CdHg4SeTe4 in Imm2; r2SCAN+rVV10; conventional cell volume 668.5 Å³; number of atoms in the cell 20
Pb₂HgI₃Cl in Cm; HSE (remark: doubtful: it relaxed to a cell whose proportions differ from the given one's by over 8%); conventional cell volume (14 atoms) 762.1 Å³; volume per atom 54.44 Å³
TbMnN2 in P4/mmm; r²SCAN; conventional cell volume (4 atoms) 48.08 Å³
NaAgSe in P4/nmm; HSEsol; conventional cell volume 127.3 Å³; number of atoms in the cell 6
CrPd₃K₂O₆ in R-3m; PBE+U; conventional cell volume (hexagonal axes, Z = 3) 601.6 Å³
Al₆NiCuRh₄ in C2/m; HSE; conventional cell volume 311.5 Å³; number of formula units Z 2
PbZrCa₂O₆ in P2₁/c; GGA-PBEsol; conventional cell volume 262.1 Å³; number of atoms in the cell 20
SrBaNH in R3m; TPSS; conventional cell volume (hexagonal axes, 12 atoms) 261.2 Å³